Simulation summary

crystal & symmetry & functional & remark & magnetic moment [μB/formula unit] \\
\hline
Ag2B2Te3Se & C2, no. 5 & DFT (r2SCAN) & - & 0.00 \\
AuCuFe2Bi2 & P-4m2, no. 115 & DFT (PBEsol) & another spin order may be lower & 5.20 \\